Calculated properties

Compound; Symmetry; Theory; Remark; Formation enthalpy [eV atom⁻¹]
BaMgAuGa2; Imm2; r²SCAN; -; -0.6
Al2SSe2; Imm2, orthorhombic; rev-vdW-DF2; -; -1.0
Ag2Ga2STe3; C2; rSCAN; doubtful: it includes the strain energy of another functional's geometry; -0.4
NiRh6Pt; C2/m; r²SCAN; -; 0.0